First-principles data

At the r²SCAN+U level, MgV$_{4}$O$_{20}$P$_{4}$ [P$\bar{1}$, triclinic] shows an effective mass of electrons of 6.30 m_0. At the HSE06 level, half-Heusler SnIrNb shows a calculated E$_{gap}$ of 1.3 eV. According to HSE06, AgNdP$_{4}$O$_{12}$ [P2$_{1}$/c, monoclinic] (remark: 4f levels left out) has a calculated E$_{g}$ (direct) of 5.73 eV. At the LDA level, V2W2C3 [Imm2] (remark: doubtful: it includes the strain energy of another functional's geometry) shows an E$_{f}$ of -0.3 eV/atom.